* double perovskite Ca2FeMoO6: r2SCAN+U rigidity modulus 65.0 GPa, modulus of elasticity 170 GPa, Poisson ratio 0.31, D_calc 4.66 g cm⁻³, modulus of hydrostatic compression 148 GPa, universal elastic anisotropy (A_U) 0.21
* ZrNi4As2 [P42/mnm]: r2SCAN absolute value of eQV_zz/h at the nickel nucleus 6.76 MHz, highest nuclear quadrupole resonance frequency of nickel 3.78 MHz, electric field gradient V_zz at As 3.85 ×10²¹ V/m², As-site field-gradient asymmetry parameter 0.41, absolute value of eQV_zz/h at the arsenic nucleus 29.0 MHz, highest nuclear quadrupole resonance frequency of arsenic 14.9 MHz
* monoclinic Zr2SnPtSe4Te4 [Cm]: rVV10 bulk modulus B_0 31 GPa
* trigonal CsPmMo2O8 [P-3m1]: HSE06 (remark: 4f levels left out) computed bandgap energy 5.6 eV
* rhombohedral Ag2Cr3SbS8 [R-3m]: r2SCAN energy above the convex hull 0.0 meV/atom, E_coh per atom 3.72 eV atom⁻¹, D_calc 4.53 g cm⁻³, formation enthalpy with spin-orbit coupling -0.694 eV atom⁻¹
* CaMg4Rh [Pmma], neutral O interstitial, 48-atom cell: HSE06 mean density of states in a window of roughly ±0.4 eV centred on E_F 0.421 states/eV per atom
* Ti2CSi [Imm2]: HSE06 average volume per atom 12 Å³/atom
* tetragonal KPb2Cl6 [P42/mnm]: r2SCAN+rVV10 ρλ figure of merit along the worst transport axis 559 ×10⁻¹⁶ Ω m²
* monoclinic Bi2CdSe4 [C2/m]: r2SCAN+rVV10 minimum Cd–Se interatomic distance 2.66 Å, minimum Bi–Se interatomic distance 2.75 Å
* Pt2InSi2 [C2/m]: r2SCAN ρλ figure of merit along the worst transport axis 22.3 ×10⁻¹⁶ Ω m²
* rhombohedral Mg3V2O8 [R-3m], chlorine dopant on an oxygen site (Cl_O), 18h site at (0.15, 0.85, 0.58), under the most favorable growth conditions for the defect: r2SCAN with HSE06 band edges ΔH_f (E_F = E_VBM + E_g/2) 1.29 eV
* rhombohedral UB2C [R-3m]: r2SCAN net spin magnetic moment including spin–orbit interaction 0.67 μB per formula unit
* tetragonal ordered Zr0.8Ti0.2N [I4/m], (001) slab: the study of adsorption in HSE06 (starting from r2SCAN's structures) hydrogen adsorption energy calculated with the HSE06 hybrid functional -0.23 eV
* ZrRh [Pnma], (001) surface, ending in Zr over Rh: r2SCAN vertical relaxation of surface zirconium (negative towards the centre of the slab) -0.19 Å
* Ti2C(100)/Ni3Se2(10-11) interface: r2SCAN+rVV10 work of separation per unit area 2.55 J/m^2, minimum interfacial distance 1.95 Å, ΔΦ (Ti2C relative to Ni3Se2) -0.63 eV
* orthorhombic H2SeO3 [P212121]: r2SCAN+rVV10 m*_h,∥c 2.1 m₀, m_h* along b 2.7 m₀, m*_h,a 7.2 m₀
* tetragonal Ni7AlSn2As2 [I4/mmm], 119Sn Mössbauer parameters: r2SCAN isomeric shift of Sn referred to CaSnO3 or SnO2 2.08 mm/s, nuclear quadrupole splitting of Sn -0.53 mm/s, electric field gradient V_zz at Sn 6.40 ×10²¹ V/m², Sn-site field-gradient asymmetry parameter 0.00
* monoclinic HfO2, scandium dopant on a hafnium site adjacent to a titanium dopant on a hafnium site (ScHf–TiHf): r2SCAN (-1/-2) level relative to the valence band maximum 3.61 eV, (-2/-3) level relative to the valence band maximum 4.60 eV
* hexagonal Yb5Pt3 [P63/mcm]: r2SCAN ρλ figure of merit along the worst transport axis 50.2 ×10⁻¹⁶ Ω m²
* orthorhombic Y3SbTe2 [Immm]: r2SCAN+rVV10 E_form -1.5 eV atom⁻¹
* w-InN, n-type carriers: r2SCAN with spin–orbit coupling (remark: The undoped crystal's own electrons and holes change the coefficient by 10 μV/K or more up to 10¹⁸ per cm³ at 600 K and up to 10¹⁹ at 900 K, and the second set's often at heavier doping and lower temperature too. Those values hang on the gap, and on giving electrons and holes the same relaxation time. r2SCAN usually makes a gap too narrow. HSE06 gives these bands a gap of 0.68 eV) peak thermoelectric power factor per relaxation time at 300 K for a thermopower magnitude of 100 μV/K or more 0.39 ×10¹⁰ W/(m K² s)
* triclinic C12H10Cl2CdN2O4 [P-1]: r2SCAN+D3(BJ) computed bandgap energy 2.8 eV
* tetragonal ordered AuBr0.5I0.5 [P-421m], uniaxial strain ∥ [110]: +0.5%: r2SCAN+D3(BJ) lowest zone-center optical phonon frequency (negative if imaginary) 19.42 cm^-1
* orthorhombic RbTlF2 [Pmc21]: r2SCAN E_form -2.4 eV atom⁻¹